Simulation summary

* MnWO4 (F-43m): DFT-HSE06 calculated least direct gap 5.22 eV, density 3.03 g/cm³ [expt.: MnWO4 (huebnerite, P2/c): density = 7.15 g/cm³]
* CsCl-type LiAg (Pm-3m): DFT-PBEsol (remark: without LO-TO splitting) highest zone-center phonon 339 cm-1
* L12 Au3Cu: DFT-PBEsol electron-phonon coupling constant λ 0.184, electrons' mean free path at 300 K 27.04 nm
* hexagonal Au2AgSn (P-6m2): DFT-PBE formation energy 0.00 eV/atom